First-principles data

We ran the Wannier-Mott model (on r²SCAN's masses and permittivity) on Cs₂LiInCl₆ (Fm-3m) and found that its Wannier-Mott exciton binding energy is 0.580 eV and its Wannier-Mott exciton radius is 4.2 Å. When PbBrCl (lead chlorobromide) (Pnma) is calculated with the Wannier-Mott model (on r²SCAN's masses and permittivity), the Wannier-Mott exciton binding energy is 0.210 eV and the Wannier-Mott exciton radius is 6.3 Å.